formula & space group & functional & shortest distance between two atoms [Å] \\
\hline
Er$_{2}$Si$_{2}$O$_{7}$ & C2/m, monoclinic & GGA-PBEsol & 1.633 \\
ordered In$_{0.2}$Al$_{0.8}$As$_{0.6}$Sb$_{0.4}$ & C2, monoclinic & HSE & 2.470 \\
M-TaYO$_{4}$ & C2/c, monoclinic & HSE & 1.858 \\